| Crystal | Symmetry | Case | Functional | Remark | Result |
|---|---|---|---|---|---|
| Fe$_{8}$Co$_{2}$SnSi | #139 | - | PBEsol+DMFT | - | largest lasting moment of a d shell in the paramagnet 2.424 μB; largest instantaneous moment of a d shell 2.691 μB |
| Sr$_{3}$Ag$_{2}$Fe$_{2}$O$_{5}$Se$_{2}$ | #139 | - | r²SCAN | - | electrons per atom (filled shells, Ag 4d) 9.9; band centre from the valence band top (filled shells, Ag 4d) -3.84 eV; electrons per atom (filled shells, Fe 3d) 5.8; band centre from the valence band top (filled shells, Fe 3d) -4.51 eV; electrons per atom (filled shells, O 2p) 5.2; band centre from the valence band top (filled shells, O 2p) -3.33 eV |
| Ta$_{3}$Mn$_{3}$Ir$_{3}$Al$_{2}$Tl | #44 | (001) in-plane biaxial strain of -1.5% | r²SCAN | - | energy relative to the unstrained cell 8.207 meV/atom; mean in-plane stress, positive in tension -6.023 GPa |
| zirconium tritelluride | #11 | - | HSE06+SOC | - | undoped Seebeck coefficient (300 K) -22 μV/K; undoped Seebeck coefficient (600 K) -40 μV/K; undoped Seebeck coefficient (900 K) -52 μV/K |
| Ca5Ag2Au | I4/mcm | - | r²SCAN | - | states at Fermi level with spin-orbit coupling 0.64 per eV per atom |
| CsCN7 | P212121 | - | r²SCAN | - | refractive indices for light polarised (along a) 1.542; refractive indices for light polarised (along b) 1.613; refractive indices for light polarised (along c) 1.642 |
| PbGe$_{4}$C | #156 | using the SnGe$_{4}$C cell parameters | r²SCAN | - | lowest optical phonon at the zone centre (negative if imaginary) 32.44 cm⁻¹ |
| lanthanum(001)/yttrium oxyfluoride (0001) interface | - | - | r2SCAN+rVV10 | this method failed a lab check: a work of adhesion's change between two substrates | work of separation 0.640 J/m²; work of adhesion (at most twice the metal's surface energy) 0.639 J/m²; contact angle 104 degrees |
| Ca$_{3}$Ga$_{2}$P$_{4}$ (110) surface | #15 | Ca termination above P | r²SCAN | - | surface energy 0.82 J/m² |
| C20H38N2O8 | P-1 | - | r2SCAN+rVV10 | - | field gradient Vzz (N) -8.81 ×10²¹ V/m²; field gradient's asymmetry (N) 0.08; quadrupole coupling size (N) 4.35 MHz; highest NQR line (N) 3.35 MHz |
| W$_{4}$VN$_{5}$ | #187 | - | PBEsol | - | bulk modulus 394 GPa |
| Ca3Rh2In3 | P-62m | - | r²SCAN | - | states at the Fermi level per eV per atom of its element (Ca 3d) 0.27; states at the Fermi level per eV per atom of its element (Rh 4d) 0.62; states at the Fermi level per eV per atom of its element (In 5s) 0.071; states at the Fermi level per eV per atom of its element (In 5p) 0.63 |